elpasolite Na₂LiAlH₆ was studied in r2SCAN+D3(BJ)-ATM, where its atomic volume equals 9 Å^3/atom. Within DFT-LDA, tetragonal BeMgZn₂Te₄ in P4̄2m is found to have an atomic volume of 27 Å^3/atom. Within r2SCAN meta-GGA, triclinic LiMnOs₃ in P1̄ is found to have an atomic volume of 15 Å^3/atom. rhombohedral ordered Cs₀.₅K₀.₅H in R3m was studied in B3LYP, where its atomic volume equals 28 Å^3/atom.